Computed values

Formula	Symmetry	Method	Result
monoclinic Ti6Sr2O13	C2/m, monoclinic	DFT-r2SCAN	modulus of rigidity 64 GPa; Young's modulus 167 GPa
hexagonal Ni6NbGe	P-6m2, hexagonal	DFT-r2SCAN	interband contribution to ε_2 at 0.5 eV 34; interband contribution to ε_2 at 0.75 eV 51; interband contribution to ε_2 at 1 eV 51; interband contribution to ε_2 at 1.25 eV 30; interband contribution to ε_2 at 1.5 eV 39; interband contribution to ε_2 at 2 eV 39